First-principles data

Formula & Symmetry & System & Theory & Result \\
\hline
ZrTa$_2$N & I4/mmm, tetragonal & spin-orbit: if heavy & the Boltzmann equation for a metal (on r2SCAN's electron-phonon coupling, with PBEsol's spin-orbit correction) & resistivity due to electron-phonon scattering at 300 K 23.93 μΩ·cm; r2SCAN electron-phonon resistivity at 300 K in the lowest-resistivity direction, including any SOC correction 21.06 μΩ·cm; resistivity anisotropy ρ$_{max}$/ρ$_{min}$ (r2SCAN, with any spin-orbit correction) 1.56; electronic mean free path ℓ at T = 300 K 6.8 nm; Drude momentum relaxation time of electrons at 300 K in r2SCAN, with any spin-orbit coupling correction included 12.0 fs; r2SCAN square-wire resistivity ρ (w = 8 nm, T = 300 K, any SOC correction included) 39.3 μΩ·cm \\
La3RhO & Pnma & spin-orbit: if heavy & phonons alone in r2SCAN, at 300 K & resistivity due to electron-phonon scattering at 300 K 335.39 μΩ·cm; electronic mean free path ℓ at T = 300 K 1.2 nm \\